Task: estimate the HSE06 result for LaAgAsF in P4/nmm.
Answer: volume 19.1 A^3/atom

Q: What does r2SCAN give for AgCa₂N in R3m?
A: The ħω_p is 1.37 eV, the rms band velocity at the Fermi level is 3.90 ×10⁵ m/s, the ρλ is 113 ×10⁻¹⁶ Ω m², the ωp,min is 1.08 eV, the maximum plasma energy ħω_p is 1.49 eV and the ρλ product along the best axis is 89.2 ×10⁻¹⁶ Ω m².

Q: What does r²SCAN with HSE06 band edges give for an Al atom occupying a Ga lattice site in half-Heusler GaPtTa (at the defect's most favorable μ limit)?
A: The formation energy with the Fermi level at midgap is 0.07 eV.

Task: estimate the SevenNet-l3i5+D3(BJ) (machine-learned potential) result for ordered HfTeSe₀.₅S₃.₅ in P1.
Answer: bulk modulus K 35 GPa

Task: estimate the r²SCAN+rVV10 result for Ba₂P₇Br in P2₁/m.
Answer: B/G 1.81, compressional wave velocity 4.04 km s⁻¹, S-wave velocity VS 2.28 km s⁻¹, average speed of sound 2.53 km s⁻¹, Debye temperature (ΘD) 256 K and minimum lattice thermal conductivity κ_min 0.55 W/(m K)

Task: estimate the PET-OMat-S (machine-learned potential) result for Al₂W₅C₃ in R3̄m.
Answer: lowest ω_opt(Γ) (< 0 if imaginary) 43.95 cm^-1

Task: estimate the r²SCAN+rVV10 with HSE06 band edges result for a Li atom occupying a Mg lattice site in struvite (NH₄MgPO₄·6H₂O) (in equilibrium with the host's decomposition products) (remark: further charges may be stable).
Answer: formation energy (charge +1, Fermi level at VBM) 1.99 eV, formation energy (charge 0, Fermi level at VBM) 1.94 eV and formation energy (charge -1, Fermi level at VBM) 4.23 eV

Q: What does r²SCAN+rVV10 give for C6H4FeN3O4S in P-1?
A: The shear elastic modulus is 5.0 GPa, the Young's modulus E is 13.2 GPa, the Poisson's ratio is 0.32, the density is 2.01 g/cm^3, the inverse volume compressibility is 11.7 GPa and the universal elastic anisotropy (AU) is 3.3.